DFT results

Crystal  Symmetry  System  Functional  Remark  Result
orthorhombic Mg2 N3 V1  Cmc21  -  PBEsol  -  density 3.28 g/cm³; energy above competing phases -73 meV/atom
rhombohedral Br6 Ca1 In2 Pb1  R3  uniaxial ε_[0001] = +3%, ε⊥ = 0  r²SCAN  -  mean distance to the nearest neighbour 2.996 Å; shortest distance from Pb to its first shell of neighbours 3.023 Å; longest distance from Pb to its first shell of neighbours 3.061 Å
orthorhombic zinc silicon nitride  Pna21  -  HSE06  -  theoretical least direct gap 5.16 eV; density 4.90 g/cm³; energy above competing phases -184 meV/atom
monoclinic Ag1 Br5 Na1 Pu1  C2/c  -  r²SCAN+U  -  theoretical least direct gap 1.84 eV; theoretical band gap with spin-orbit coupling 1.73 eV
amorphous As26Ge20Se54  -  -  r²SCAN+rVV10  a learned potential made the glass  density 4.29 g/cm³
orthorhombic As1 Hf1 Zr1  Pnma  -  r²SCAN  -  states at the Fermi level per eV per atom of its element (Hf 5d) 1.10; states at the Fermi level per eV per atom of its element (Zr 4d) 0.73; states at the Fermi level per eV per atom of its element (As 4s) 0.011; states at the Fermi level per eV per atom of its element (As 4p) 0.077
monoclinic N6 Ta3 Zr1  P21/m  -  r²SCAN+DMFT at 600 K  -  magnetic ions' share of the states at the poorer edge of the gap by DMFT, taken as 0 if there is no gap or a wide band sets it 0.00 %
film of Sr(10-10) on Ta2N(11-2-1)  -  -  r²SCAN+rVV10  -  work of separation 1.54 J/m²; shortest distance across 2.68 Å; contact potential -1.68 eV
film of In(110) on CaWO4(001), fit 2  -  -  r²SCAN+rVV10  this method failed a lab check: work of separation  work of separation 0.355 J/m²
triclinic Ce1 Hf3 O8  P-1  -  r²SCAN  -  strongest infrared line 300 cm-1; strongest infrared line's intensity 2157 km/mol; total infrared intensity 13587 km/mol; highest polar longitudinal frequency 743 cm-1
β-Ti3Au  Pm-3n  W substituting for Au, 25% W  r²SCAN  -  density of states within about 0.4 eV of the Fermi level 1.212 states/eV per atom
monoclinic ordered Mo0.75W0.25O3  Cm  (001) biaxial strain, ε = +1%  HSEsol  -  theoretical band gap 3.09 eV
orthorhombic Nb2 P1 Zr1  Cmcm  -  r²SCAN  -  interband ε2 (3 eV) 17; interband ε2 (5 eV) 12
monoclinic F1 Mo1 O4 Tm1  C2/m  F-site S (S_F)  HSE06  further charges may be stable; 4f levels left out  transition level above valence band (+3/+2) 1.87 eV; transition level below conduction band (+3/+2) 3.35 eV; transition level above valence band (+2/+1) 2.24 eV; transition level below conduction band (+2/+1) 2.98 eV; transition level above valence band (+1/-1) 3.52 eV; transition level below conduction band (+1/-1) 1.70 eV
Y6Mg23Ga  Fm-3m  -  r²SCAN  -  plasma energy 2.5 eV; root mean square Fermi speed 0.36 ×10⁶ m/s; coupling weighted logarithmic mean phonon energy 14 meV; coupling weighted root mean square phonon energy 19 meV; lambda times mean square phonon energy 90 meV²; phonon energy below which half of lambda lies 16 meV
orthorhombic Au2 Rb6 S1  Pnnm  -  r²SCAN  -  resistivity times mean free path along worst axis 521 ×10⁻¹⁶ Ω m²